Calculated properties

r2SCAN gives TiFePtGa in F-43m an energy above hull of 61 meV/atom, a cohesive energy of 5.09 eV/atom, a states at Fermi level of 0.33 per eV per atom, an unenhanced Sommerfeld coefficient of 3.12 mJ/(mol K²), a density of 10.93 g/cm³ and a formation energy with spin-orbit coupling of -0.616 eV/atom.
r2SCAN+U+rVV10 predicts that Ag3NiBr8 in C2/m has an energy above hull of 25 meV/atom, a states at Fermi level of 0.48 per eV per atom, an unenhanced Sommerfeld coefficient of 13.4 mJ/(mol K²) and a density of 5.36 g/cm³.
r2SCAN predicts that Mn5FeRh6 in Immm has an energy above hull of 0.0 meV/atom, a cohesive energy of 4.86 eV/atom, a states at Fermi level of 0.50 per eV per atom, an unenhanced Sommerfeld coefficient of 14.0 mJ/(mol K²) and a density of 9.43 g/cm³.
r2SCAN predicts that Sr2IrN2 in I4/mmm has an energy above hull of 0.0 meV/atom, a cohesive energy of 4.77 eV/atom, a states at Fermi level of 0.47 per eV per atom, an unenhanced Sommerfeld coefficient of 5.55 mJ/(mol K²), a density of 6.88 g/cm³ and a formation energy with spin-orbit coupling of -0.717 eV/atom.
r2SCAN+rVV10 gives InHfS2 in P3m1 an energy above hull of 58 meV/atom, a cohesive energy of 5.17 eV/atom, a states at Fermi level of 0.41 per eV per atom, an unenhanced Sommerfeld coefficient of 3.88 mJ/(mol K²), a density of 6.28 g/cm³ and a formation energy with spin-orbit coupling of -1.293 eV/atom.
r2SCAN predicts that Y2Ag4Al3 in Fmmm has an energy above hull of 9 meV/atom, a cohesive energy of 3.79 eV/atom, a states at Fermi level of 0.33 per eV per atom, an unenhanced Sommerfeld coefficient of 6.93 mJ/(mol K²) and a density of 6.66 g/cm³.
r2SCAN gives CaAg5In7 in Imm2 an energy above hull of 20 meV/atom, a cohesive energy of 2.73 eV/atom, a states at Fermi level of 0.29 per eV per atom, an unenhanced Sommerfeld coefficient of 9.0 mJ/(mol K²) and a density of 8.08 g/cm³.
r2SCAN predicts that TaNiRh2 in P4/mmm has an energy above hull of 0.0 meV/atom, a cohesive energy of 6.43 eV/atom, a states at Fermi level of 0.38 per eV per atom, an unenhanced Sommerfeld coefficient of 3.56 mJ/(mol K²), a density of 13.48 g/cm³ and a formation energy with spin-orbit coupling of -0.557 eV/atom.
r2SCAN gives Zr5Ga2Bi2 in Cmce an energy above hull of 2 meV/atom, a cohesive energy of 4.91 eV/atom, a states at Fermi level of 0.70 per eV per atom, an unenhanced Sommerfeld coefficient of 14.85 mJ/(mol K²), a density of 8.34 g/cm³ and a formation energy with spin-orbit coupling of -0.600 eV/atom.
r2SCAN predicts that Co4Ir in Imma has an energy above hull of 43 meV/atom, a cohesive energy of 5.16 eV/atom, a states at Fermi level of 0.67 per eV per atom, an unenhanced Sommerfeld coefficient of 7.90 mJ/(mol K²), a density of 12.18 g/cm³ and a formation energy with spin-orbit coupling of 0.043 eV/atom.
r2SCAN predicts that PdPt14Sn in Amm2 has an energy above hull of 41 meV/atom, a cohesive energy of 5.50 eV/atom, a states at Fermi level of 1.51 per eV per atom, an unenhanced Sommerfeld coefficient of 57.0 mJ/(mol K²), a density of 19.75 g/cm³ and a formation energy with spin-orbit coupling of -0.067 eV/atom.
r2SCAN predicts that ScZrPdIn in P4mm has an energy above hull of 71 meV/atom, a cohesive energy of 4.66 eV/atom, a states at Fermi level of 0.70 per eV per atom, an unenhanced Sommerfeld coefficient of 6.56 mJ/(mol K²) and a density of 7.36 g/cm³.
r2SCAN predicts that CaTi2Al20 in Fd-3m has an energy above hull of 0.0 meV/atom, a cohesive energy of 3.83 eV/atom, a states at Fermi level of 0.30 per eV per atom, an unenhanced Sommerfeld coefficient of 16.6 mJ/(mol K²) and a density of 2.88 g/cm³.
r2SCAN gives lanthanum disilicide (LaSi2) in P6/mmm an energy above hull of 33 meV/atom, a cohesive energy of 5.09 eV/atom, a states at Fermi level of 0.69 per eV per atom, an unenhanced Sommerfeld coefficient of 4.89 mJ/(mol K²) and a density of 4.98 g/cm³. Measurements on LaSi2 (ThSi2 type, I41/amd) find a Sommerfeld coefficient of 6 mJ/(mol K²) (polycrystal). Measurements on LaSi2 (tetragonal, ThSi2 type, I41/amd) find a density of 5 g/cm³.
r2SCAN gives BiFeSe in Pbca an energy above hull of 240 meV/atom, a cohesive energy of 3.19 eV/atom, a states at Fermi level of 0.53 per eV per atom, an unenhanced Sommerfeld coefficient of 3.72 mJ/(mol K²), a density of 8.45 g/cm³ and a formation energy with spin-orbit coupling of -0.024 eV/atom.
r2SCAN gives Pd3Au4Zn4 in Immm an energy above hull of 26 meV/atom, a cohesive energy of 3.25 eV/atom, a states at Fermi level of 0.27 per eV per atom, an unenhanced Sommerfeld coefficient of 6.9 mJ/(mol K²), a density of 13.52 g/cm³ and a formation energy with spin-orbit coupling of -0.358 eV/atom.
r2SCAN predicts that V3PtBe8 in P3m1 has an energy above hull of 0.0 meV/atom, a cohesive energy of 4.57 eV/atom, a states at Fermi level of 0.34 per eV per atom, an unenhanced Sommerfeld coefficient of 9.6 mJ/(mol K²), a density of 5.97 g/cm³ and a formation energy with spin-orbit coupling of -0.392 eV/atom.
r2SCAN gives U2Mo in Fmmm an energy above hull of 88 meV/atom, a cohesive energy of 5.43 eV/atom, a states at Fermi level of 1.53 per eV per atom, an unenhanced Sommerfeld coefficient of 10.80 mJ/(mol K²), a density of 16.81 g/cm³ and a formation energy with spin-orbit coupling of 0.052 eV/atom.
r2SCAN gives Gd2FeCo2 in Immm an energy above hull of 63 meV/atom, a cohesive energy of 4.49 eV/atom, a states at Fermi level of 0.71 per eV per atom, an unenhanced Sommerfeld coefficient of 8.35 mJ/(mol K²) and a density of 8.80 g/cm³.
r2SCAN predicts that LaNi4Si in Cmmm has an energy above hull of 0.0 meV/atom, a cohesive energy of 5.04 eV/atom, a states at Fermi level of 0.64 per eV per atom, an unenhanced Sommerfeld coefficient of 9.12 mJ/(mol K²) and a density of 7.87 g/cm³.
r2SCAN predicts that Rh2Ga5 in C2/c has an energy above hull of 12 meV/atom, a cohesive energy of 4.07 eV/atom, a states at Fermi level of 0.21 per eV per atom, an unenhanced Sommerfeld coefficient of 3.50 mJ/(mol K²) and a density of 8.29 g/cm³.
r2SCAN+rVV10 gives BiSb11 in Cm an energy above hull of 5 meV/atom, a cohesive energy of 2.77 eV/atom, a states at Fermi level of 0.04 per eV per atom, an unenhanced Sommerfeld coefficient of 1.1 mJ/(mol K²), a density of 6.88 g/cm³ and a formation energy with spin-orbit coupling of 0.007 eV/atom.
r2SCAN predicts that Sc6AsN2S3 in C2/m has an energy above hull of 106 meV/atom, a cohesive energy of 5.74 eV/atom, a states at Fermi level of 0.27 per eV per atom, an unenhanced Sommerfeld coefficient of 7.8 mJ/(mol K²) and a density of 4.05 g/cm³.
r2SCAN predicts that Ba2NiTe2F2 in P-4m2 has an energy above hull of 65 meV/atom, a cohesive energy of 4.54 eV/atom, a states at Fermi level of 0.42 per eV per atom, an unenhanced Sommerfeld coefficient of 7.00 mJ/(mol K²), a density of 5.95 g/cm³ and a formation energy with spin-orbit coupling of -2.392 eV/atom.
r2SCAN predicts that TiIrGe in P-6m2 has an energy above hull of 26 meV/atom, a cohesive energy of 5.98 eV/atom, a states at Fermi level of 0.45 per eV per atom, an unenhanced Sommerfeld coefficient of 3.15 mJ/(mol K²), a density of 11.51 g/cm³ and a formation energy with spin-orbit coupling of -0.745 eV/atom.
r2SCAN predicts that Fe3Co3Si2 in R3m has an energy above hull of 0.0 meV/atom, a cohesive energy of 5.07 eV/atom, a states at Fermi level of 0.18 per eV per atom, an unenhanced Sommerfeld coefficient of 3.36 mJ/(mol K²) and a density of 7.66 g/cm³.
r2SCAN gives MoGa in P4/nmm an energy above hull of 104 meV/atom, a cohesive energy of 4.32 eV/atom, a states at Fermi level of 0.50 per eV per atom, an unenhanced Sommerfeld coefficient of 2.34 mJ/(mol K²) and a density of 9.03 g/cm³.
r2SCAN+rVV10 predicts that Th2RuBr2 in R-3m has an energy above hull of 0.0 meV/atom, a cohesive energy of 5.76 eV/atom, a states at Fermi level of 0.20 per eV per atom, an unenhanced Sommerfeld coefficient of 2.40 mJ/(mol K²), a density of 8.11 g/cm³ and a formation energy with spin-orbit coupling of -1.287 eV/atom.
r2SCAN predicts that BaNiRhSb2 in I-4m2 has an energy above hull of 64 meV/atom, a cohesive energy of 4.09 eV/atom, a states at Fermi level of 0.75 per eV per atom, an unenhanced Sommerfeld coefficient of 8.80 mJ/(mol K²), a density of 7.48 g/cm³ and a formation energy with spin-orbit coupling of -0.644 eV/atom.
r2SCAN predicts that HfZrCo2Ir2Zn2 in P-4m2 has an energy above hull of 104 meV/atom, a cohesive energy of 5.35 eV/atom, a states at Fermi level of 0.34 per eV per atom, an unenhanced Sommerfeld coefficient of 6.40 mJ/(mol K²), a density of 12.64 g/cm³ and a formation energy with spin-orbit coupling of -0.505 eV/atom.
r2SCAN predicts that Y2Mg3Fe2 in Cmmm has an energy above hull of 113 meV/atom, a cohesive energy of 3.21 eV/atom, a states at Fermi level of 0.58 per eV per atom, an unenhanced Sommerfeld coefficient of 9.66 mJ/(mol K²) and a density of 3.81 g/cm³.
r2SCAN gives FeCo in Amm2 an energy above hull of 76 meV/atom, a cohesive energy of 4.84 eV/atom, a states at Fermi level of 0.55 per eV per atom, an unenhanced Sommerfeld coefficient of 2.58 mJ/(mol K²) and a density of 8.38 g/cm³. Measurements on FeCo (wairauite, Pm-3m) find a density of 8.2 g/cm³.